Simulation summary

formula  symmetry  functional  r2SCAN+U vibrational entropy S_vib at 298 K [J/(mol K)]  phonon heat capacity at 298 K in the harmonic approximation (r2SCAN+U) [J/(mol K)]  min ωph(q) over cell-doubling q (r2SCAN+U, < 0 if imaginary) [cm⁻¹]  ratio of upper to lower edge of the lowest phonon band gap (r2SCAN+U, 1 if no gap)  r2SCAN+U wavenumber of the highest optical mode at Γ excluding the non-analytical term [cm⁻¹]  wavenumber of the largest imaginary mode at the r²SCAN+U level (written as negative, 0 if absent) [cm⁻¹]
trigonal Na2UF6  No. 147  harmonic phonons (r²SCAN+U, with PBEsol+U's Born charges)  243.9  198.9  33  1.07  498  0
triclinic MgMn2(PO4)2  No. 2  harmonic phonons (r²SCAN+U, with PBEsol+U's Born charges)  220  218  45  1.06  1047  0